compound; space group; method; result
Tl2CdUBr8; P2/m; r²SCAN+U; "hole effective density of states (Nv) at 300 K 1.1e+20 cm^-3; energy separation to the next valence band of the same spin 0.03 eV; splitting between the highest spin-up and highest spin-down valence states 0.13 eV"
MgMn2(PO4)2; P1; r²SCAN+U; "hole effective density of states (Nv) at 300 K 6.7e+20 cm^-3; energy separation to the next valence band of the same spin 0.51 eV; splitting between the highest spin-up and highest spin-down valence states 0.03 eV"
NiMn5(PO4)6; R3; r²SCAN+U; "hole effective density of states (Nv) at 300 K 5e+20 cm^-3; energy separation to the next valence band of the same spin 0.00 eV; splitting between the highest spin-up and highest spin-down valence states 0.36 eV"
Cs2MgPuBr6; Fm-3m; r²SCAN+rVV10; "hole effective density of states (Nv) at 300 K 1e+21 cm^-3; energy separation to the next valence band of the same spin 0.00 eV"
FeSb3(PO4)6; R3; r²SCAN+U; "hole effective density of states (Nv) at 300 K 8.5e+20 cm^-3; energy separation to the next valence band of the same spin 0.00 eV; splitting between the highest spin-up and highest spin-down valence states 0.01 eV"
KFeAs2O7; P-1; r²SCAN+U; "hole effective density of states (Nv) at 300 K 9.7e+20 cm^-3; energy separation to the next valence band of the same spin 0.00 eV; splitting between the highest spin-up and highest spin-down valence states 0.03 eV"
C18H38FeN14Ni; P-1; r²SCAN+rVV10; "hole effective density of states (Nv) at 300 K 4.5e+20 cm^-3; energy separation to the next valence band of the same spin 0.16 eV; splitting between the highest spin-up and highest spin-down valence states 0.44 eV"
CsGdCoO3; Cmcm; r²SCAN+U; "hole effective density of states (Nv) at 300 K 1.1e+20 cm^-3; energy separation to the next valence band of the same spin 0.29 eV; splitting between the highest spin-up and highest spin-down valence states 0.54 eV"
Rb3V2Br9; P63/mmc; r²SCAN+U+rVV10; "hole effective density of states (Nv) at 300 K 1.9e+20 cm^-3; energy separation to the next valence band of the same spin 0.00 eV; splitting between the highest spin-up and highest spin-down valence states 0.43 eV"
Ca3PuHf2N6; C2/m; r2SCAN; "hole effective density of states (Nv) at 300 K 2.6e+19 cm^-3; energy separation to the next valence band of the same spin 0.31 eV; splitting between the highest spin-up and highest spin-down valence states 0.95 eV"
Li2FeCrO4; P-1; r²SCAN+U; "hole effective density of states (Nv) at 300 K 8.7e+19 cm^-3; energy separation to the next valence band of the same spin 0.09 eV; splitting between the highest spin-up and highest spin-down valence states 0.49 eV"
Mn3Si2Se6; P-31c; r2SCAN; "hole effective density of states (Nv) at 300 K 7.1e+19 cm^-3; energy separation to the next valence band of the same spin 0.00 eV; splitting between the highest spin-up and highest spin-down valence states 0.25 eV"
Bi4VTe7; P-3m1; r²SCAN+rVV10; "hole effective density of states (Nv) at 300 K 1.4e+20 cm^-3; energy separation to the next valence band of the same spin 0.08 eV; splitting between the highest spin-up and highest spin-down valence states 0.35 eV"
Na3CrH6; R-3; r2SCAN; "hole effective density of states (Nv) at 300 K 6.2e+21 cm^-3; energy separation to the next valence band of the same spin 0.00 eV; splitting between the highest spin-up and highest spin-down valence states 0.65 eV"
CrV6Sb3O24; R3; r²SCAN+U; "hole effective density of states (Nv) at 300 K 9.2e+20 cm^-3; energy separation to the next valence band of the same spin 0.00 eV; splitting between the highest spin-up and highest spin-down valence states 0.78 eV"
Rb2Pu3O8(SeO3)2; P-1; r2SCAN; "hole effective density of states (Nv) at 300 K 3e+20 cm^-3; energy separation to the next valence band of the same spin 0.07 eV; splitting between the highest spin-up and highest spin-down valence states 0.47 eV"
Tl3VCl7; Cm; r²SCAN+U+rVV10; "hole effective density of states (Nv) at 300 K 1.1e+20 cm^-3; energy separation to the next valence band of the same spin 0.10 eV; splitting between the highest spin-up and highest spin-down valence states 0.05 eV"
Ag2Mn3V3O12; C2/c; r²SCAN+U; "hole effective density of states (Nv) at 300 K 2.8e+20 cm^-3; energy separation to the next valence band of the same spin 0.00 eV; splitting between the highest spin-up and highest spin-down valence states 0.67 eV"